Cs₂PbMnBr₆ (P3̄m1) | r2SCAN | energy of formation: -1.65 eV per atom
Ni2GaAl (Fm-3m) | WC | energy of formation: -0.54 eV per atom
Mn₃Pd₄Zn (I4/mmm) | r2SCAN | energy of formation: -0.55 eV per atom
Ga2V2O7 (C2/m) | LDA (remark: doubtful: it includes the strain energy of another functional's geometry) | energy of formation: -2.45 eV per atom
AgIn₃As₂Te₂ (P4̄m2) | HSEsol | energy of formation: -0.35 eV per atom
Rb2TeI6 (Fm-3m) | PET-MAD-S 1.6 (machine-learned potential) | energy of formation: -1.05 eV per atom
Rb₈PaO₆ (R3̄) | r2SCAN+rVV10 | energy of formation: -1.89 eV per atom
BaPa(PO₄)₂ (C2/c) | r2SCAN | energy of formation: -3.11 eV per atom
PtAg₃ (Pm3̄m) | WC | energy of formation: 0.02 eV per atom
SrReO₂N (Pmma) | r2SCAN | energy of formation: -1.91 eV per atom
CaRh₂ (P6₃/mmc) | r2SCAN | energy of formation: -0.45 eV per atom
Cu2Mg2(SO4)3 (Pbcn) | r2SCAN | energy of formation: -1.68 eV per atom